Calculated properties

r2SCAN gives intermetallic Ca4Pd3Ag (space group Pmm2, no. 25) a shortest Pd–Ag bond length of 2.75 Å, a closest Pd–Pd contact distance of 2.78 Å and a shortest Ca–Pd bond length of 2.98 Å.
r2SCAN predicts that intermetallic Pu5Ru3 (space group I4/mcm, no. 140) has a magnetic moment per atom of 3.23 μB/atom.
r2SCAN gives the manganese palladium arsenide MnPd6As (space group P4/mmm, no. 123) a partial DOS of Mn 3d states at E_F per eV and Mn atom of 0.13, a partial DOS of Pd 4d states at E_F per eV and Pd atom of 0.60, a partial DOS of As 4s states at E_F per eV and As atom of 0.017 and a partial DOS of As 4p states at E_F per eV and As atom of 0.28.
r2SCAN gives a (10-1) slab of copper niobium oxide CuNb3O8 (space group P2_1/c, no. 14) (top layer 4 O, then Nb) a directionally averaged tensile surface stress of -0.7 N/m.
r²SCAN+rVV10 gives the barium magnesium tin sulfide BaMgSnS4 (space group Fdd2, no. 43) a formation energy per atom of -1.45 eV/atom.
r²SCAN + spin-orbit coupling predicts that free carriers (electrons) in antiperovskite lithium oxybromide (space group Pm-3m, no. 221) has a Seebeck coefficient (1e+18 cm⁻³ doping, 300 K) of -499 uV/K, a Seebeck coefficient (1e+19 cm⁻³ doping, 300 K) of -303 uV/K, a Seebeck coefficient (1e+20 cm⁻³ doping, 300 K) of -128 uV/K and a Seebeck coefficient (1e+21 cm⁻³ doping, 300 K) of -38 uV/K.
PBEsol predicts that intermetallic Co2AuSn4 (space group R-3m, no. 166) has a D(E) averaged from about 0.2 eV below to about 0.2 eV above E_F of 0.509 states/eV per atom.
PBEsol predicts that As_Se (site 2 of 2) in ordered PbS0.25Se0.75 (space group P4/mmm, no. 123) (1-in-12 replacement) has a substitutional energy of 1.54 eV.
r2SCAN predicts that CaTa2O6 (space group Pm-3) has a convex hull distance ΔE_hull of 87 meV per atom, a cohesive energy of the solid of 7.10 eV/atom, a theoretical density of 7.02 g cm⁻³ and an E_form (SOC) of -3.200 eV/atom.
r²SCAN+rVV10 with HSE06 band edges gives Se_Zn in Zn3TeSe2 (space group Cc, no. 9) (Wyckoff position 4a (0.03, 0.41, 0.02)) a zero-phonon line energy E_ZPL for capture of a hole by the defect with charge -1 of 1.47 eV, an E_rel (h⁺ capture at q = -1) of 0.78 eV, an emission maximum assuming radiative hole capture by a center of charge -1 of 0.69 eV and an emission linewidth at 300 K for hole capture by the -1 charge state of 0.47 eV.
r²SCAN+rVV10 predicts that silicon zirconium oxide glass (Si0.9Zr0.1O2) (remark: a learned potential made the glass; the cells have voids) has a Born effective charge averaged over O atoms of -1.69 e, a Born effective charge averaged over Si atoms of 3.28 e and a Born effective charge averaged over Zr atoms of 4.24 e.
r²SCAN+rVV10 shifted to the HSE06 gap gives the thallium osmium bromide TlOsBr6 (space group C2/c, no. 15) a long-wavelength refractive index of 2.80, a high-frequency dielectric constant of 7.87, a n at 589 nm of 2.35, a long-wavelength birefringence of 0.123, an optical birefringence at 589 nm of 0.417 and a direct absorption onset at α = 1 μm⁻¹ of 1.24 eV.
LAK gives the indium aluminum nitride InAl5N6 (space group P3m1, no. 156) (remark: doubtful: it includes the strain energy of another functional's geometry) a formation energy per atom of -1.29 eV/atom.
r²SCAN with HSE06 band edges predicts that N_O in Ca2Ge3O8 (space group C2/m, no. 12) (Wyckoff position 4i (0.1, 0, 0.4)) (remark: further charges may be stable) has a PL FWHM (300 K, electron capture, initial charge 0) of 0.72 eV.
HSE06 gives the copper manganese tin sulfide Cu2MnSn3S8 (space group R-3m, no. 166) a computed smallest direct gap of 0.85 eV.
r²SCAN+rVV10 gives YbPo (space group Fm-3m, no. 225) a DOS at E_F of 0.28 per eV per atom.